Mg3Zr2O7 (Cmcm)
functional: r²SCAN
formation energy per atom: -3.2 eV atom⁻¹

Al3InN3As (R3m), ε_biax = +0.75% in the (0001) plane
functional: MACE-MPA-0 (machine-learned potential)
remark: without LO-TO splitting
highest-frequency Γ mode without LO–TO splitting: 711 cm⁻¹

Ir2Rh6V (C2/m)
functional: r²SCAN
ħω_p (intraband, unscreened): 5.52 eV
unscreened plasma energy (minimum over polarisation directions): 4.47 eV
lowest plasmon energy: 9.70 eV
Q_LSP (−ε′/ε″) at 633 nm: 0.57
solar absorptivity of the opaque material: 22 %
luminous transmittance of a 10 nm thick film: 8 %

C9H11BBrF4FeO2Sb (P-1)
functional: r2SCAN+rVV10
V_zz(Fe): 9.26 ×10²¹ V/m²
(V_xx − V_yy)/V_zz at the Fe site: 0.28
V_zz(Sb): 51.1 ×10²¹ V/m²
(V_xx − V_yy)/V_zz at the Sb site: 0.32
Sb quadrupolar coupling magnitude: 671 MHz
highest nuclear quadrupole resonance frequency of antimony: 197 MHz

HfS2 (R-3m), [0001] axis strained uniaxially by +1%
functional: vdW-DF-C09
calculated band gap: 0.7 eV
measured: unstrained HfS2 (P-3m1): band gap = 1.9 eV

Mn2LaBa3O8 (Amm2)
functional: r²SCAN
mean atomic volume: 14 Å³ per atom

ScLa2CaTe4 (P2/m)
functional: r2SCAN+rVV10
remark: metallic, and in good metals electrons carry most of the heat
bulk modulus divided by modulus of rigidity: 2.05
longitudinal elastic wave velocity (v_l): 3.99 km/s
transverse acoustic velocity: 2.17 km/s
mean sound speed: 2.42 km/s
Debye characteristic temperature: 230 K
theoretical minimum κ_L: 0.47 W/(m K)

10H-SiC (P3m1), (11-21) surface
functional: r2SCAN+rVV10
remark: may be polar
surface energy: 3.5 J/m^2
measured: SiC (hexagonal, P63mc): mean surface energy = 3 J/m²

ScGe2 (I41/amd)
functional: r²SCAN
superconducting energy gap: 0.26 meV
relative variation of the superconducting energy gap Δ: 35 %
λ_L: 48 nm
coherence length: 350 nm
γ (with electron-phonon mass enhancement): 4.2 mJ/(K² mol of formula units)
spin-summed Fermi-level DOS: 0.39 per eV per atom

CsLiSO3·2H2O (Cm), conduction electrons
functional: HSE06 + SOC
highest power factor normalised by the relaxation time at 300 K: 8.8 ×10¹⁰ W/(m K² s)
highest power factor normalised by the relaxation time at 600 K: 22 ×10¹⁰ W/(m K² s)
highest power factor normalised by the relaxation time at 900 K: 34 ×10¹⁰ W/(m K² s)

stibiocolumbite (NbSbO4), tungsten incorporated on the niobium sublattice
functional: r2SCAN with HSE06 band edges
remark: further charges may be stable
transition level ε(+1/0) measured from the VBM: 2.90 eV

U3CuO10 (P-1)
functional: r²SCAN
one-dimensional r.m.s. amplitude of vibration of copper atoms at 298 K: 0.087 Å
one-dimensional r.m.s. amplitude of vibration of uranium atoms at 298 K: 0.067 Å
one-dimensional r.m.s. amplitude of vibration of oxygen atoms at 298 K: 0.105 Å

Ga4In3 (I4/mmm)
functional: r²SCAN
ħω_p (intraband, unscreened): 9.93 eV
unscreened plasma energy (minimum over polarisation directions): 8.47 eV
lowest plasmon energy: 12.23 eV
Q_LSP (−ε′/ε″) at 633 nm: 2.9
solar absorptivity of the opaque material: 8 %
luminous transmittance of a 10 nm thick film: 11 %

Hf2Nb3P2 (C2/m)
functional: r²SCAN
shear modulus: 85.9 GPa
Young's modulus E: 222 GPa
Poisson's ratio: 0.29
volumetric mass density: 9.54 g cm⁻³
inverse volume compressibility: 177 GPa
A_U: 0.39

BiPr2N(001) surface (P4/nmm)
functional: r²SCAN
surface energy: 0.3 J/m^2

MoK2Cl6 (C2/m)
functional: r2SCAN+U+rVV10 shifted to the HSE06 gap
zero-frequency electronic refractive index: 1.94
optical dielectric constant: 3.77
real part of the complex refractive index at 589 nm: 2.07
birefringence Δn at long wavelengths: 0.070
birefringence Δn at 589 nm: 0.152
direct absorption onset at α = 1 μm⁻¹: 1.67 eV

La3Si3Cl2 (C2/m)
functional: r2SCAN + SOC
remark: The undoped crystal's own electrons and holes change the coefficient by 10 μV/K or more up to 10²¹ per cm³ at 300 K, up to 10²¹ at 600 K and up to 10²¹ at 900 K, and the second set's often at heavier doping and lower temperature too. Those values, of which some even have their sign reversed, hang on the overlap, and on giving electrons and holes the same relaxation time. r2SCAN can close a real gap. HSE06 gives these bands no gap
Seebeck coefficient S (undoped, DOS scattering, 300 K): -25 μV K⁻¹
Seebeck coefficient S (undoped, DOS scattering, 600 K): -31 μV K⁻¹
Seebeck coefficient S (undoped, DOS scattering, 900 K): -27 μV K⁻¹

chalcopyrite CuInSe2 (I-42d)
functional: r2SCAN+D3(BJ)
calculated HOMO-LUMO energy gap ΔE_HL: 0.027 eV

ordered Ga0.25Al0.75Sb0.5As0.5 (Pmm2)
functional: HSE
average electron effective mass: 0.14 m_e

KAgCdS2 (P2/c)
functional: SevenNet-l3i5 (machine-learned potential)
isotropic shear modulus μ (Hill approximation): 5.16 GPa
Young's modulus (Voigt–Reuss–Hill average): 13.94 GPa
ν_H: 0.351
polycrystalline P-wave velocity: 2.416 km/s
transverse sound velocity v_t of the polycrystalline aggregate: 1.158 km/s
Debye temperature from elastic constants: 127.8 K

HgNa6Te4 (Imm2)
functional: r2SCAN+rVV10
energy above the hull (EAH): 29 meV atom⁻¹
energy of cohesion: 2.50 eV atom⁻¹
volumetric mass density: 4.30 g cm⁻³
formation energy with SOC: -0.901 eV atom⁻¹

Ti2Zn3O7 (Cmc21), free holes
functional: r2SCAN + SOC
thermoelectric power (TEP) at 600 K with doping of 1e+18 per cubic centimetre: 834 μV K⁻¹
thermoelectric power (TEP) at 600 K with doping of 1e+19 per cubic centimetre: 636 μV K⁻¹
thermoelectric power (TEP) at 600 K with doping of 1e+20 per cubic centimetre: 439 μV K⁻¹
thermoelectric power (TEP) at 600 K with doping of 1e+21 per cubic centimetre: 252 μV K⁻¹

InCaCsCl6 (P312)
functional: r2SCAN+rVV10
⟨q_Bader⟩(Cs): 0.90 e
⟨q_Bader⟩(Ca): 1.60 e
⟨q_Bader⟩(In): 1.76 e
⟨q_Bader⟩(Cl): -0.71 e

FeRbSbF6 (P1)
functional: r2SCAN+U
effective electron mass along a direction 5° from [010]: 2.0 m_e
electron effective mass along a direction 25° from the reciprocal axis c*: 4.2 m_e
m_e* (24° from a*): 5.1 m_e

Ni3Ta2S8(110) surface (Pbam), top layer Ni, then S, S and Ta, from the bulk band edges
functional: HSE
surface ionisation energy: 6.1 eV

AlZr4C2(010) surface (Cmcm), top layer half a layer of Zr, then Zr
functional: r²SCAN
surface relaxation Δz of the outer Zr atoms (relative to the slab center, outward positive): -0.32 Å

ZrLa3Sb5 (P63/mcm)
functional: r2SCAN+rVV10
V_zz(La): 2.55 ×10²¹ V/m²
(V_xx − V_yy)/V_zz at the La site: 0.09
La quadrupolar coupling magnitude: 12.7 MHz
highest nuclear quadrupole resonance frequency of lanthanum: 2.72 MHz
V_zz(Zr): -6.61 ×10²¹ V/m²
(V_xx − V_yy)/V_zz at the Zr site: 0.00

LaOCl/Cu2WS4 bilayer
functional: r2SCAN+rVV10 with HSE06 band edges
conduction band offset of LaOCl with respect to Cu2WS4: 1.73 eV

Al2UO6 (C2/m)
functional: r²SCAN
V_zz(Al): -2.22 ×10²¹ V/m²
(V_xx − V_yy)/V_zz at the Al site: 0.51
Al quadrupolar coupling magnitude: 7.86 MHz
highest nuclear quadrupole resonance frequency of aluminum: 2.25 MHz
V_zz(U): -57.7 ×10²¹ V/m²
(V_xx − V_yy)/V_zz at the U site: 0.89

α-quartz SiO2, fluorine–carbon defect pair (F_i–C_O)
functional: HSE
remark: C_O–F_i(+3) can rearrange into a lower defect; C_O–F_i(+3) may not be converged; C_O–F_i can rearrange into a lower defect; the host may rearrange around C_O–F_i(+3); shallow levels aren't counted
highest stable charge state: 3 e

Cu2Ti3SbP6O24 (R3)
functional: r2SCAN+U
volumetric mass density: 3.54 g cm⁻³

Al3CoY2 (R-3m)
functional: r²SCAN
⟨q_Bader⟩(Y): 1.44 e
⟨q_Bader⟩(Co): -1.27 e
⟨q_Bader⟩(Al): -0.54 e